Calculated properties

Holes in rhombohedral potassium hexahydroxoplumbate(IV) (space group R-3) was studied in HSE06 + spin-orbit coupling, where its highest power factor over relaxation time (300 K) equals 24 ×10¹⁰ W/(m K² s), its highest power factor over relaxation time (600 K) equals 28 ×10¹⁰ W/(m K² s) and its highest power factor over relaxation time (900 K) equals 28 ×10¹⁰ W/(m K² s).
The (0001) surface plane of rhombohedral NaGaSnP2 (space group R3m) was studied in r2SCAN+rVV10 (remark: may be polar), where its surface energy equals 0.60 J/m².
pyrope garnet Mg3Al2Si3O12 was studied in LAK, where its lattice constant a equals 11.469 Å. Experimentally, it has a = 11.459 Å (garnet, 298 K, X-ray diffraction).
Within hybrid DFT (HSE06), tetragonal AgTlI2 (space group I4/mcm) (at 4 GPa) is found to have a calculated smallest direct gap of 1.674 eV.
orthorhombic CaSc2Se3 (space group Immm) was studied in DFT (r2SCAN), where its elastic constant (C11) equals 131 GPa, its elastic constant (C12) equals 23.0 GPa, its elastic constant (C13) equals 69.8 GPa, its elastic constant (C22) equals 170 GPa, its elastic constant (C23) equals 22.9 GPa and its elastic constant (C33) equals 135 GPa.
Within DFT (r2SCAN), tetragonal VNi9Al2 (space group P4/mmm) is found to have a reflectance (450 nm) of 65 %, a reflectance (550 nm) of 68 %, a reflectance (633 nm) of 68 % and a reflectance (650 nm) of 69 %.
Within hybrid DFT (HSE06), triclinic CaFe(NO)(CN)5·4H2O (space group P-1) is found to have a calculated band gap of 4.12 eV.
Within DFT (r2SCAN), tetragonal CaFeNiSi2 (space group I-4m2) is found to have a nearest neighbours (Fe–Si) of 2.30 Å, a nearest neighbours (Ni–Si) of 2.30 Å and a nearest neighbours (Ca–Si) of 3.09 Å.